Simulation summary

According to r2SCAN+rVV10, amorphous Sn7Se93 (remark: a learned potential made the glass; its conductivities tend to be high) has a Cahill minimum lattice thermal conductivity at 300 K of 0.23 W/(m·K), a glass-limit thermal conductivity from Cahill's formula for T ≫ ΘD of 0.23 W/(m·K), a longitudinal sound velocity vl of 1.98 km s⁻¹ and a transverse speed of sound of 1.04 km s⁻¹.